Computed values

orthorhombic CaCl₂(100)/tetragonal CuGaSe₂(101) heterointerface, lattice match 2 by r2SCAN+rVV10 with HSE06 band edges => valence offset (film less substrate) -2.74 eV, conduction offset (film less substrate) 2.94 eV
chalcopyrite CuAlTe₂(110)/tetragonal AlInAs₂(100) [zincblende (110)] heterointerface by r2SCAN+rVV10 with dielectric-dependent hybrid r2SCAN band edges (remark: not checked against measurements) => valence offset (film less substrate) 0.22 eV, conduction offset (film less substrate) 0.86 eV
I-42d CuInS2(101) on P63/mmc InGaO3(11-20) by r2SCAN+rVV10 with HSE06 band edges => valence offset (film less substrate) 2.34 eV, conduction offset (film less substrate) 0.228 eV
rhombohedral BaSnF₆(01-12)/cubic CdSe(110) heterointerface by r2SCAN+rVV10 with HSE06 band edges => valence offset (film less substrate) -4.50 eV, conduction offset (film less substrate) 1.86 eV
I-4 ZnIn2Te4(100) on P-4m2 AlInP2(001) [zincblende (100)] by r2SCAN+rVV10 with HSE06 band edges => valence offset (film less substrate) -0.0203 eV, conduction offset (film less substrate) -0.761 eV
orthorhombic MoO₃(100)/orthorhombic BaZnOS(010) heterointerface by r2SCAN+rVV10 with HSE06 band edges => valence offset (film less substrate) -2.71 eV, conduction offset (film less substrate) -2.89 eV
tetragonal InGaP₂(100) [zincblende (110)]/cubic InP(110) heterointerface by HSE06 (remark: not checked against measurements) => valence offset (film less substrate) -0.02 eV, conduction offset (film less substrate) 0.38 eV
cubic Li₂Te(110)/cubic LuNiSb(110) heterointerface by r2SCAN+rVV10 with HSE06 band edges => valence offset (film less substrate) -2.29 eV, conduction offset (film less substrate) 0.286 eV
I-42d MgGeAs2(110) on Pnma Sr2Sn(001) by r2SCAN+rVV10 with HSE06 band edges => valence offset (film less substrate) -1.10 eV, conduction offset (film less substrate) -0.11 eV
SiO₂(001) [P4₁2₁2]/cubic ZnS(100) heterointerface by r2SCAN+rVV10 with HSE06 band edges => valence offset (film less substrate) -1.77 eV, conduction offset (film less substrate) 2.38 eV; vs expt.: the interface of SiO2 with ZnS: valence band offset = 2.8 eV (ZnS's edge is the higher, (111) face)
tetragonal InGaP₂(100) [zincblende (110)]/rhombohedral RbTmS₂(10-14) heterointerface by r2SCAN+rVV10 with HSE06 band edges (remark: 4f levels left out) => valence offset (film less substrate) 1.18 eV, conduction offset (film less substrate) -0.23 eV
zinc-blende BeTe(110)/cubic SiGe(110) heterointerface by r2SCAN+rVV10 (remark: not checked against measurements) => valence offset (film less substrate) -0.67 eV, conduction offset (film less substrate) 0.68 eV
cubic ZnFe₂O₄(100)/tetragonal AlGaAs₂(100) [zincblende (110)] heterointerface by r2SCAN+rVV10 with HSE06 band edges => valence offset (film less substrate) -1.21 eV, conduction offset (film less substrate) -0.07 eV
orthorhombic Sr₃Sn₂O₇(100)/tetragonal Si₃Ge(210) [diamond structure (310)] heterointerface by r2SCAN+rVV10 with HSE06 band edges => valence offset (film less substrate) -3.39 eV, conduction offset (film less substrate) -0.0834 eV
P63/mmc YCuO2(11-20) on Ima2 Sr2In2O5(100) by r2SCAN+rVV10 with HSE06 band edges => valence offset (film less substrate) -0.35 eV, conduction offset (film less substrate) 1.28 eV
I41/a BaMoO4(101) on P2/c LuTaO4(010) by r2SCAN+rVV10 with HSE06 band edges => valence offset (film less substrate) -0.39 eV, conduction offset (film less substrate) -0.58 eV
tetragonal InGaP₂(112) [zincblende (110)]/cubic Ge(110) heterointerface, lattice match 2 by r2SCAN+rVV10 with HSE06 band edges (remark: not checked against measurements) => valence offset (film less substrate) -0.94 eV, conduction offset (film less substrate) 0.17 eV
Fd-3m Si(110) on P-4m2 AlInP2(112) [zincblende (110)], fit 2 by r2SCAN+rVV10 with HSE06 band edges (remark: not checked against measurements) => valence offset (film less substrate) 0.40 eV, conduction offset (film less substrate) -0.67 eV
rhombohedral RbSmSe₂(10-14)/cation-ordered rock-salt Li₃NbO₄(110) heterointerface by r2SCAN+rVV10 with HSE06 band edges (remark: 4f levels left out) => valence offset (film less substrate) 2.74 eV, conduction offset (film less substrate) -0.237 eV
tetragonal PrOCl(001)/tetragonal Cu₂ZnSnSe₄(001) heterointerface, lattice match 2 by r2SCAN+rVV10 with HSE06 band edges (remark: 4f levels left out) => valence offset (film less substrate) -2.31 eV, conduction offset (film less substrate) 2.82 eV
cubic PbTiO₃(110)/cubic GaN(110) heterointerface by r2SCAN+rVV10 with HSE06 band edges => valence offset (film less substrate) -0.55 eV, conduction offset (film less substrate) -0.85 eV
orthorhombic Au₂O₃(010)/trigonal SiO₂(10-10) heterointerface by r2SCAN+rVV10 with HSE06 band edges => valence offset (film less substrate) 0.980 eV, conduction offset (film less substrate) -4.38 eV
SiO₂(100) [P4₁2₁2]/cubic HfO₂(110) heterointerface by r2SCAN+rVV10 with HSE06 band edges => valence offset (film less substrate) -0.518 eV, conduction offset (film less substrate) 1.61 eV
cubic InP(110)/cubic Rb₂Te(110) heterointerface by r2SCAN+rVV10 with HSE06 band edges => valence offset (film less substrate) 0.43 eV, conduction offset (film less substrate) -0.71 eV